Formula  Space group  System  Functional  Remark  Result  experiment
As1 Au1 O4  No. 15  conduction-band electrons  HSE06 + spin-orbit coupling  -  maximum PF/τ at room temperature 13 ×10¹⁰ W/(m K² s); maximum PF/τ at 600 K 20 ×10¹⁰ W/(m K² s); maximum PF/τ at 900 K 20 ×10¹⁰ W/(m K² s)  -
potassium lutetium magnesium sulfide KLuMg4S6  No. 166  temperature: 300  Boltzmann equation in r2SCAN  -  direction-averaged lattice contribution to the thermal conductivity at room temperature from Boltzmann transport theory at the r2SCAN level 8.19 W/mK; minimum over directions of the r2SCAN lattice thermal conductivity (LTC) at room temperature 2.13 W/mK; maximum-to-minimum directional phonon thermal conductivity ratio at room temperature from the r²SCAN functional 5.3; average frequency-normalised phonon broadening at room temperature at the r2SCAN level 1.0 %; proportion of κL due to wave-like phonon tunnelling at room temperature (Boltzmann equation, r2SCAN) 1.68 %  -
orthorhombic InVO4 (011) on cubic RuS2 (100)  -  -  r2SCAN+rVV10  -  work of separation 0.953 J/m^2; shortest film–substrate distance 2.09 angstrom; potential step due to the interface dipole 0.685 eV  -
ZnSiF6  R-3  -  r²SCAN  -  average QTAIM charge of Zn 1.59 e; average QTAIM charge of Si 3.42 e; average QTAIM charge of F -0.84 e  -
ordered Rb1.5Na0.5TeO3  No. 164  -  HSE06  -  calculated bandgap energy 4.53 eV  -
rubidium lithium vanadium chloride Rb2LiVCl6  No. 12  -  r2SCAN+U  -  C11 40.4 GPa; C12 14.1 GPa; C13 10.9 GPa; C22 40.4 GPa; C23 11.3 GPa; C33 46.4 GPa  -
C16H30Si2  No. 2  -  r2SCAN+rVV10  -  convex hull distance ΔE_hull 123 meV per atom; E_coh 4.34 eV atom⁻¹; ρ 1.08 g cm⁻³  -
vanadium tin selenide VSn2Se6  No. 12  -  PBEsol+DMFT  -  largest local d moment surviving at long times in the paramagnet 1.276 μ_B; max. instantaneous d moment 2.071 μ_B; mass enhancement m*/m 2.050  -
α-GeTe  -  H interstitial, defect formation energy minimized over growth conditions  r2SCAN+rVV10 with HSE06 band edges  -  E_form at the VBM (q = +1) 1.41 eV; E_form at the VBM (q = 0) 1.96 eV; E_form at the VBM (q = -1) 2.20 eV  -
bismuth molybdenum oxide Bi14Mo5O36  No. 5  p-type transport  r2SCAN + spin-orbit coupling  The holes are so heavy that they may hop rather than move in bands, which the calculation assumes  maximum PF/τ at room temperature 2.9 ×10¹⁰ W/(m K² s); maximum PF/τ at 600 K 3.6 ×10¹⁰ W/(m K² s)  -
As2 Se3  No. 166  conduction-band electrons  r2SCAN + spin-orbit coupling  The undoped crystal's own electrons and holes change the coefficient by 10 μV/K or more up to 10¹⁸ per cm³ at 600 K and up to 10¹⁹ at 900 K, and the second set's often at heavier doping and lower temperature too. Those values hang on the gap, and on giving electrons and holes the same relaxation time. r2SCAN usually makes a gap too narrow. HSE06 gives these bands a gap of 0.74 eV  maximum PF/τ at room temperature with a Seebeck coefficient of at least 100 μV/K in magnitude 10 ×10¹⁰ W/(m K² s); maximum PF/τ at 600 K with a Seebeck coefficient of at least 100 μV/K in magnitude 41 ×10¹⁰ W/(m K² s)  -
a-Te81As19  -  -  r2SCAN+rVV10  a learned potential made the glass; this method failed its lab check; its conductivities tend to be low  thermal conductivity (Allen-Feldman, 300 K) 0.134 W/mK; heat diffusivity at room temperature 0.116 mm²/s  -
ζ′-Au5Sn  -  Lu dopant on an Au site (next to 10 Au and 2 Sn), sublattice concentration 1/20  MACE-MPA-0 (machine-learned potential)  -  substitution energy E_sub -2.50 eV  -
silver neptunium oxide Ag5NpO5  No. 12  -  r²SCAN  -  nearest-neighbour Np–O distance 1.94 angstrom; nearest-neighbour Ag–O distance 2.33 angstrom  -
C12H8Ag3N3O7  No. 2  -  r2SCAN + spin-orbit coupling  -  SOC-corrected r2SCAN band gap 1.99 eV  -
Cu2FeGeSe4  I-42m  -  r²SCAN  -  shear elastic modulus 27.8 GPa; Young modulus 73.4 GPa; Poisson's ratio 0.32; ρ 5.48 g cm⁻³; bulk modulus −V(∂P/∂V) 68.1 GPa; universal anisotropy 0.93  density 5.47 g/cm³ (tetragonal, calculated from X-ray cell)